First-principles data

r2SCAN run on monoclinic Ag8Al2Sn (C2/m) finished: formation enthalpy = -0.01 eV atom⁻¹
SevenNet-0 (machine-learned potential) run on PbCd5Se6 (R3) finished: formation enthalpy = -0.59 eV atom⁻¹
PBEsol run on tetragonal MgTiRu2 (P4/mmm) finished: formation enthalpy = -0.29 eV atom⁻¹
MS0 run on orthorhombic Hf2AuNi (Amm2) (remark: doubtful: it includes the strain energy of another functional's geometry) finished: formation enthalpy = -0.54 eV atom⁻¹
r2SCAN run on orthorhombic Ni4InSb (Cmcm) finished: formation enthalpy = -0.14 eV atom⁻¹
r2SCAN run on triclinic Bi2Cu5B4O14 (P-1) finished: formation enthalpy = -1.60 eV atom⁻¹
r2SCAN run on Hf4Zr3N8 (C2/m) finished: formation enthalpy = -1.89 eV atom⁻¹
PBEsol run on NaLi2Rh3Te6 (R-3) finished: formation enthalpy = -0.58 eV atom⁻¹
r2SCAN run on BaPd5As3 (Cmcm) finished: formation enthalpy = -0.68 eV atom⁻¹
PBEsol run on orthorhombic silver indium selenide (Pmn21) finished: formation enthalpy = -0.31 eV atom⁻¹ [experiment: AgInSe2 (I-42d): formation enthalpy -241.8 kJ/mol]
r2SCAN run on Ba2Mn3As2O2 (I-4m2) finished: formation enthalpy = -1.65 eV atom⁻¹
r²SCAN+rVV10 run on Tl2ReCl4F2 (C2/m) finished: formation enthalpy = -1.50 eV atom⁻¹